Simulation summary

* Ra2Sr4Ge3N4 in #68, (100) surface: r2SCAN surface ionization energy 2.13 eV
* BiIrCl6 in #5: r²SCAN+rVV10 hole effective mass at 16° from the c* axis 2.2 m0, m_h* (16° from a) 2.9 m0, b-axis hole effective mass 4.8 m0
* LiMnF4·H2O in #62: r²SCAN+U E_VBM − E_VBM(opposite spin) 1.40 eV, energy of the other spin channel's band edge above the conduction band minimum 1.89 eV
* Cd3BeTe4 in #121, temp. 300 K: r²SCAN+rVV10 a-axis lattice thermal conductivity of a single 100 nm grain 2.2 W/m-K, intragranular κ_lat along the b axis (grain size 100 nm) 2.2 W/m-K, lattice thermal conductivity along the c axis within a single 100 nm grain 1.7 W/m-K
* Ba3Mn2TaO9 in #12: HSE06 calculated direct gap E_g^dir 1.78 eV, calculated band gap in the presence of spin-orbit coupling 1.76 eV
* MgTi2Si4O12 in #1: r²SCAN+U E_form -3.12 eV atom⁻¹
* 3C-carborundum, La diffusing interstitially, +3 charge state: r2SCAN (remark: this method missed its lab check) E_m (3D) 3.14 eV
* AuGeS in #31: r2SCAN per-atom electron population of the occupied S(3p) states 4.6, E_F-referenced center of mass of the occupied S 3p partial DOS -3.78 eV
* Cu2Fe2Te3S in #5: HSE06 (remark: not the ground state) largest local magnetic moment (spin contribution) 3.172 Bohr magnetons
* LiNbO3-type magnesium titanium trioxide in #161, Ti self-interstitial, defect formation energy minimized over growth conditions: r²SCAN with HSE06 band edges (remark: further charges may be stable) formation energy at the VBM for charge state +4 -12.41 eV, formation energy at the VBM for charge state +3 -9.46 eV, formation energy at the VBM for charge state +2 -5.89 eV
* Li2EuGeSe4 in I-42m: HSE06 calculated VBM–CBM gap 1.80 eV
* MnZr2N3 in #71: r2SCAN worst-axis ρ_0λ 65.7 ×10⁻¹⁶ Ω m²